Zn4SSeTe2 [P-42m, no. 111]
functional: PBEsol+D3
unit cell volume (8 atoms): 187.6 Å³

ZnGa2GeN4 [I-4]
functional: r²SCAN+rVV10
unit cell volume: 180.2 Å³
number of atoms in the cell: 16

MgAg2SnTe3Se [Cm, no. 8]
functional: DFT (PBEsol)
unit cell volume (Z = 2): 497.8 Å³
volume per atom: 31.11 Å³

Sr4Al6O12Te [I-43m]
functional: MACE-MPA-0 (machine-learned potential)
unit cell volume (Z = 2): 854.3 Å³

SrPt3Si2 [P6/mmm, no. 191]
functional: vdW-DF2
unit cell volume (Z = 1): 118.5 Å³

hafnium lead carbide MAX phase
functional: r²SCAN+rVV10
unit cell volume: 142.0 Å³
number of atoms in the cell: 8

1T-tantalum(IV) telluride [P-3m1, no. 164]
functional: vdW-DF3-opt2
unit cell volume (3 atoms): 79.77 Å³
volume per atom: 26.59 Å³

SrCa2In2As4 [C2/m, no. 12]
functional: DFT (PBEsol)
unit cell volume: 509.1 Å³
number of formula units Z: 2

B20 CoSi [P213]
functional: r2SCAN meta-GGA
unit cell volume (Z = 4): 84.24 Å³
volume per atom: 10.53 Å³

KLaSn2O6 [P4/mmm, no. 123]
functional: SevenNet-0+D3(BJ) (machine-learned potential)
unit cell volume: 135.8 Å³
number of formula units Z: 1

Ba6Y6CoPd24Zn8 [Pm-3m, no. 221]
functional: r2SCAN meta-GGA
unit cell volume: 900.5 Å³
number of atoms in the cell: 45

RbCa3FeNb3O13 [P21, no. 4]
functional: r2SCAN meta-GGA
unit cell volume: 553.6 Å³
number of formula units Z: 2
volume per atom: 13.18 Å³

TiVSi2 [Pmmm, no. 47]
functional: DFT (PBE)
unit cell volume: 55.04 Å³
number of formula units Z: 1
volume per atom: 13.76 Å³

MgLaAgGa2 [I-4m2, no. 119]
functional: TPSS
unit cell volume (10 atoms): 215.5 Å³

WSO6 [P4/mmm]
functional: DFT (PBE)
unit cell volume: 101.8 Å³
number of formula units Z: 1

NiBiO4 [I41md, no. 109]
functional: PET-OMat-S (machine-learned potential)
unit cell volume (Z = 4): 299.0 Å³